{"compound": "RbCrP2Se6S", "space_group": "C2", "method": "r²SCAN+rVV10", "mean spins with what they induce (Cr) [μB]": 3}
{"compound": "Rb₂AgCuCl₆", "space_group": "I4/mmm", "method": "r2SCAN", "mean spins with what they induce (Cu) [μB]": 0.26}
{"compound": "NiV₂O₄(SeO₃)₂", "space_group": "P-1", "method": "r²SCAN+U", "mean spins with what they induce (Ni) [μB]": 2}
{"compound": "LaAlIrO₆", "space_group": "P-31c", "method": "r2SCAN", "mean spins with what they induce (Ir) [μB]": 2.85}